According to RPBE, AlGaSb2 (space group P3m1, No. 156) has a unit cell volume of 123.4 Å³ and a number of formula units Z of 1.
At the HSE06 hybrid DFT level, LiAgTe (space group F-43m) shows a volume of the conventional unit cell of 287.7 Å³ and a number of formula units Z of 4.